| Formula | Symmetry | Theory | G-modulus [GPa] | E-modulus [GPa] | Poisson's ratio ν | D_calc [g cm⁻³] | Bulk modulus B [GPa] | Ranganathan–Ostoja-Starzewski anisotropy index |
|---|---|---|---|---|---|---|---|---|
| tetragonal Sc5NbZn4 | P4/mmm | r2SCAN | 49.5 | 125 | 0.26 | 5.09 | 86.9 | 1.3 |
| Sc2Pt3CuSi4 | P-4m2 | r2SCAN | 48.4 | 132 | 0.36 | 8.91 | 157 | 0.42 |
| Y3Zn3Ge | Imm2 | r2SCAN | 43.9 | 109 | 0.25 | 5.70 | 70.7 | 0.40 |
| triclinic CH5PO3N2 | P-1 | r2SCAN+rVV10 | 14.7 | 37.1 | 0.26 | 1.99 | 15.5 | 6.6 |